- Y3Cu11 in Immm: r2SCAN meta-GGA ε_2^inter(0.5 eV) 124, ε_2^inter(0.75 eV) 59, ε_2^inter(1 eV) 38, ε_2^inter(1.25 eV) 28, ε_2^inter(1.5 eV) 20, ε_2^inter(2 eV) 13
- La2Ir2In in P4/mbm, No. 127: r2SCAN meta-GGA ε_2^inter(0.5 eV) 57, ε_2^inter(0.75 eV) 57, ε_2^inter(1 eV) 45, ε_2^inter(1.25 eV) 37, ε_2^inter(1.5 eV) 33, ε_2^inter(2 eV) 22
- Pd4Cu3Bi in P4/mmm, No. 123: r2SCAN meta-GGA ε_2^inter(3 eV) 11, ε_2^inter(5 eV) 6.1
- La5Sn in C2/m, No. 12: r2SCAN meta-GGA ε_2^inter(3 eV) 11, ε_2^inter(5 eV) 5.1
- Ca4RhIn in C2/c, No. 15: r2SCAN meta-GGA ε_2^inter(3 eV) 6.8, ε_2^inter(5 eV) 3.8
- Ca3NiPt8 in R-3m, No. 166: r2SCAN meta-GGA ε_2^inter(0.5 eV) 77, ε_2^inter(0.75 eV) 53, ε_2^inter(1 eV) 52, ε_2^inter(1.25 eV) 39, ε_2^inter(1.5 eV) 35, ε_2^inter(2 eV) 20
- AgSn3Se6 in R3, No. 146: r²SCAN+rVV10 ε_2^inter(3 eV) 8.1, ε_2^inter(5 eV) 12
- Y4CuPSe2 in P2/m, No. 10: r2SCAN meta-GGA ε_2^inter(0.5 eV) 46, ε_2^inter(0.75 eV) 33, ε_2^inter(1 eV) 20, ε_2^inter(1.25 eV) 11, ε_2^inter(1.5 eV) 8.5, ε_2^inter(2 eV) 4.5
- Y5AgAl2 in I4/mcm, No. 140: r2SCAN meta-GGA ε_2^inter(3 eV) 5.6, ε_2^inter(5 eV) 5.6
- Mg3Zr2 in R-3m, No. 166: r2SCAN meta-GGA ε_2^inter(3 eV) 9.9, ε_2^inter(5 eV) 3.2
- Sc4PtAg3 in P4/mmm: r2SCAN meta-GGA ε_2^inter(0.5 eV) 47, ε_2^inter(0.75 eV) 20, ε_2^inter(1 eV) 9.9, ε_2^inter(1.25 eV) 6.8, ε_2^inter(1.5 eV) 6.6, ε_2^inter(2 eV) 6.0
- CoPtP in P4/nmm: r2SCAN meta-GGA ε_2^inter(0.5 eV) 53, ε_2^inter(0.75 eV) 31, ε_2^inter(1 eV) 22, ε_2^inter(1.25 eV) 29, ε_2^inter(1.5 eV) 25, ε_2^inter(2 eV) 14
- RhPd2In3 in P4/mmm, No. 123: r2SCAN meta-GGA ε_2^inter(0.5 eV) 59, ε_2^inter(0.75 eV) 39, ε_2^inter(1 eV) 18, ε_2^inter(1.25 eV) 8.9, ε_2^inter(1.5 eV) 6.7, ε_2^inter(2 eV) 7.3
- La8RhAg2 in C2/m, No. 12: r2SCAN meta-GGA ε_2^inter(3 eV) 10, ε_2^inter(5 eV) 4.5
- NbCoIrZn in F-43m, No. 216: r2SCAN meta-GGA ε_2^inter(3 eV) 32, ε_2^inter(5 eV) 10
- gadolinium arsenide in Fm-3m, No. 225: r²SCAN+rVV10 ε_2^inter(3 eV) 8.5, ε_2^inter(5 eV) 9.4